Computed values

Within r2SCAN meta-GGA, SrLa₂Ga₄ [Immm] is found to have a ΔE_hull of 62 meV per atom, an atomisation energy per atom of 3.64 eV/atom, a Fermi-level density of states of 0.51 per eV per atom, an unrenormalized Sommerfeld coefficient γ_0 of 8.47 mJ/(mol K²) and a density ρ of 5.66 g/cm^3.
InSiCN [P3m1] was studied in PET-OMAD-S (machine-learned potential), where its S_298.15 equals 62.40 J/(mol K).